Calculated properties

Within DFT-r2SCAN, orthorhombic TiY₂O₅ is found to have a max. phonon frequency of 884 cm-1, an ωLO,max at Γ of 884 cm-1, a mean vibrational frequency of 359 cm-1, a Debye characteristic temperature from the first moment of the phonon spectrum of 688 K, a width of the widest forbidden frequency range between phonon bands of 49 cm-1 and a zero-point energy (ZPE) of 66.7 meV per atom. Within r2SCAN+rVV10, AgKSeCl₆ (P312) is found to have a Se-site Vzz of -0.014 ×10²¹ V/m², a Cl-site Vzz of 21.2 ×10²¹ V/m², an EFG asymmetry parameter η at the Cl site of 0.27, a modulus of the chlorine nuclear quadrupole coupling e²Qq/h of 41.8 MHz and a highest Cl NQR frequency of 21.1 MHz.